First-principles data

crystal, space group, case, theory, remark, result
Mg2VO3, P-3m1, "(10-10) facet, terminated by MgO over VO, from the bulk band edges", r²SCAN+U, -, surface electron affinity (EA) 1.61 eV
SnF3, Fm-3m, "(100) facet, terminated by F over Sn2F4, from the bulk band edges", HSE06, -, surface electron affinity (EA) 4.16 eV
TaNbO5, Cc, "(20-1) facet, terminated by a half layer of O over Nb and 2 O, from the bulk band edges", HSE06, -, surface electron affinity (EA) 5.48 eV
Zn3Se2S, Cc, "(010) surface, ending in Zn2SeS over Zn2Se2, from the bulk band edges", r²SCAN, -, surface electron affinity (EA) 3.86 eV
BiScS3, P21/m, "(10-1) facet, terminated by S over ScS, from the bulk band edges", HSE06, -, surface electron affinity (EA) 4.42 eV
K2CdCl4, C2/m, "(100) facet, 5.7 Å slab", GGA-PBEsol, -, surface electron affinity (EA) 2.09 eV
DyNiBi, F-43m, "(110) surface, ending in DyNiBi over DyNiBi, from the bulk band edges", r²SCAN, 4f levels left out, surface electron affinity (EA) 3.33 eV
perovskite CaCrO3, -, "(010) facet, terminated by O over Cr, from the bulk band edges", HSE06, -, surface electron affinity (EA) 5.16 eV
YSc3(BO3)4, R32, "(11-23) surface, ending in O over 3 O, from the bulk band edges", r²SCAN, -, surface electron affinity (EA) 1.99 eV
SrMnF6, R-3m, "(11-20) facet, 3.6 Å slab", GGA-PBEsol, -, surface electron affinity (EA) 5.44 eV
MgRhF6, R-3, "(0001) surface, ending in Mg over 3 F, from the bulk band edges", r²SCAN, -, surface electron affinity (EA) 8.41 eV
LaSb5O12, R-3m, "(01-12) facet, terminated by 2 O over LaSb, from the bulk band edges", r²SCAN, -, surface electron affinity (EA) 3.02 eV
CsSnS3, -, "(110) film, about 7 Å thick, with O for the outermost S", GGA-PBEsol, -, electron affinity (EA) 2.70 eV
Bi2SiO5, Cmc21, "(310) facet, terminated by O over O, from the bulk band edges", HSE06, -, surface electron affinity (EA) 3.27 eV
CsMoO3, P21/m, "(110) facet, 8.0 Å slab", BLYP, -, surface electron affinity (EA) 2.22 eV
Ba3ZnNb2O9, P-3m1, "(0001) surface, ending in half a plane of Zn over BaO3, from the bulk band edges", HSE06, -, surface electron affinity (EA) 0.95 eV
La6MoO12, R-3, "(0001) facet, terminated by 3 O over 3 O and 3 La, from the bulk band edges", r²SCAN, -, surface electron affinity (EA) 2.92 eV
CuMnCrO4, Imma, "(001) facet, terminated by 2 O over 2 Cr, from the bulk band edges", r²SCAN, -, surface electron affinity (EA) 4.39 eV
monoclinic BaBiO3, C2/m, "(20-1) surface, ending in half a plane of Bi over O, from the bulk band edges", r²SCAN, -, surface electron affinity (EA) 3.05 eV
CsV(SO4)2, P-3, "(10-10) surface, ending in O over SO, from the bulk band edges", HSE06, -, surface electron affinity (EA) 4.53 eV
Rb2O, -, "slab cut parallel to the (10-10) plane, ~14 Å thick, outermost Rb replaced by Cs", HSE06, -, electron affinity (EA) 1.25 eV
Ag2Al2TeS3, C2, "(20-1) facet, terminated by S over Al, from the bulk band edges", HSE06, -, surface electron affinity (EA) 3.93 eV
BiRuSbO6, P-31c, "(0001) facet, terminated by a half layer of Bi over 3 O, from the bulk band edges", r²SCAN, -, surface electron affinity (EA) 3.74 eV
ZrNbO4, C2/m, "(100) surface, ending in O over Nb, O and O, from the bulk band edges", HSE06, -, surface electron affinity (EA) 3.83 eV